At the r²SCAN level, YCu3O2(SeO3)2Cl [Pmmn] shows a volume magnetization μ0M of 0.17 T.

At the r²SCAN level, K₃PuSi₂O₇ [Cmcm] shows a volume magnetization μ0M of 0.28 T.

According to r²SCAN, Yb(CO3)(OH) [P212121] has a volume magnetization μ0M of 0.17 T.

At the r²SCAN level, TiMnCo₂Ir₂In₂ [P4̄m2] shows a volume magnetization μ0M of 0.54 T and a spin polarization at the Fermi level of 10 %.

At the r²SCAN level, Cs₂AgPdF₆ [Fm3̄m] shows a volume magnetization μ0M of 0.068 T and a spin polarization at the Fermi level of 100 %.

At the r2SCAN+rVV10 level, C₂₈H₁₆Cu₂F₈N₂O₁₀ [P1̄] shows a volume magnetization μ0M of 0.036 T.

At the r2SCAN+U level, Li₂VO₂F₂ [Cm] shows a volume magnetization μ0M of 0.17 T.

At the r2SCAN+U+rVV10 level, Cs₂NaNiBr₆ [P3̄m1] shows a volume magnetization μ0M of 0.037 T and a spin polarization at the Fermi level of 96 %.

At the r2SCAN+rVV10 level, TlZn₂NpBr₈ [R3̄] shows a volume magnetization μ0M of 0.12 T.

At the r²SCAN level, V3S5 [P-1] shows a volume magnetization μ0M of 0.41 T and a spin polarization at the Fermi level of 100 %.

At the r2SCAN+U level, LiAgMnCl₆ [P3̄1c] shows a volume magnetization μ0M of 0.18 T.

At the r²SCAN level, Hf₆FeCo₅ [Immm] shows a volume magnetization μ0M of 0.31 T and a spin polarization at the Fermi level of 65 %.

According to r²SCAN, TiMn₅Co₆ [Immm] has a volume magnetization μ0M of 1.76 T and a spin polarization at the Fermi level of 77 %.

At the r²SCAN level, Mo₄Fe₂C [Fd3̄m] shows a volume magnetization μ0M of 0.54 T and a spin polarization at the Fermi level of -10 %.

At the r²SCAN level, KEu₂CuS₆ [Fddd] shows a volume magnetization μ0M of 0.58 T and a spin polarization at the Fermi level of 100 %.

According to r²SCAN, BaRhO₃ [P6₃/mmc] has a volume magnetization μ0M of 0.081 T and a spin polarization at the Fermi level of -56 %.

At the r²SCAN level, Fe3Ir [R-3m] shows a volume magnetization μ0M of 2.16 T and a spin polarization at the Fermi level of -20 %.

At the r2SCAN+U level, CsFeO₄ [Pnma] shows a volume magnetization μ0M of 0.10 T.

According to r2SCAN+U, Li6CuB4O10 [P1] has a volume magnetization μ0M of 0.060 T.

At the r2SCAN+U level, K2Na2W3MoO12 [Amm2] shows a volume magnetization μ0M of 0.12 T and a spin polarization at the Fermi level of 1 %.

According to r²SCAN, SrSc₂In₂ [P4/mbm] has a volume magnetization μ0M of 0.073 T and a spin polarization at the Fermi level of 29 %.

According to r²SCAN, Li4Ce3AgSe8 [R-3m] has a volume magnetization μ0M of 0.036 T and a spin polarization at the Fermi level of 89 %.

According to r²SCAN, EuRuOsP2 [I-4m2] has a volume magnetization μ0M of 0.91 T and a spin polarization at the Fermi level of 35 %.

At the r²SCAN level, Fe₅Pt₆Zn [C2/m] shows a volume magnetization μ0M of 1.26 T and a spin polarization at the Fermi level of -39 %.

According to r²SCAN, WNi2Ir2 [C2/m] has a volume magnetization μ0M of 0.13 T and a spin polarization at the Fermi level of -32 %.

According to r2SCAN+rVV10, Pu₃I₇Br [P3m1] has a volume magnetization μ0M of 0.00 T and a spin polarization at the Fermi level of -4 %.

At the r²SCAN level, Mn₃CrSe₆ [R3̄] shows a volume magnetization μ0M of 0.83 T and a spin polarization at the Fermi level of 100 %.

According to r²SCAN, Sr₃NiAu [C2/m] has a volume magnetization μ0M of 0.016 T and a spin polarization at the Fermi level of 12 %.

At the r²SCAN level, ZrNiGeAs [P4/nmm] shows a volume magnetization μ0M of 0.063 T and a spin polarization at the Fermi level of -69 %.

At the r²SCAN level, NaEuAlH₆ [F4̄3m] shows a volume magnetization μ0M of 0.84 T.

According to r²SCAN, Cs₂NpF₈ [I4/mmm] has a volume magnetization μ0M of 0.042 T.

At the r2SCAN+rVV10 level, Cs₂LaNpS₄ [P3̄m1] shows a volume magnetization μ0M of 0.19 T.